Task: estimate the PBEsol result for ScAg2In4 [P4/mmm].
Answer: room-temperature resistivity 16.3 micro-ohm cm

Task: estimate the PBEsol result for WRuCu$_{2}$ [I4/mmm].
Answer: room-temperature resistivity 17.7 micro-ohm cm

Task: estimate the PBEsol+SOC result for ZrPd2Pt5 [I4/mmm].
Answer: room-temperature resistivity 38.0 micro-ohm cm

Q: What does PBEsol give for perovskite strontium cobaltite?
A: The room-temperature resistivity is 24.0 micro-ohm cm.

Task: estimate the PBEsol+SOC result for Ta$_{2}$Ge [I4/mcm].
Answer: room-temperature resistivity 80.0 micro-ohm cm
In experiments on Ta2Ge (phase not stated), the resistivity is 330 μΩ cm (298 K).

Task: estimate the PBEsol+SOC result for Li2AgSn [F-43m].
Answer: room-temperature resistivity 9.0 micro-ohm cm

Task: estimate the r2SCAN result for SmRh3C [Pm-3m].
Answer: room-temperature resistivity 22.0 micro-ohm cm

Q: What does PBEsol give for AgZn$_{2}$Al [Pmmn]?
A: The room-temperature resistivity is 8.0 micro-ohm cm.

Task: estimate the r2SCAN result for ordered PtNiGe$_{0.5}$Si$_{0.5}$ [P4mm].
Answer: room-temperature resistivity 10.6 micro-ohm cm

Q: What does PBEsol give for TaWTi [Amm2]?
A: The room-temperature resistivity is 23.8 micro-ohm cm.

Task: estimate the PBEsol result for Ca2AuGa3 [Cm].
Answer: room-temperature resistivity 29.2 micro-ohm cm

Task: estimate the r2SCAN result for Ta$_{2}$GaC MAX phase [P6$_{3}$/mmc].
Answer: room-temperature resistivity 19.0 micro-ohm cm